Crystal, Space group, Method, Plasma frequency [eV], Rms Fermi velocity [×10⁵ m/s], Resistivity times mean free path [×10⁻¹⁶ Ω m²], Lowest plasma frequency [eV], Highest plasma frequency [eV], Resistivity times mean free path along best axis [×10⁻¹⁶ Ω m²]
SrNbO3, Cmcm, r2SCAN meta-GGA, 3.62, 5.73, 23.5, 0.81, 5.09, 13.1
MgPtIn, No. 189, r2SCAN meta-GGA, 5.76, 8.92, 13.9, 4.87, 6.16, 12.7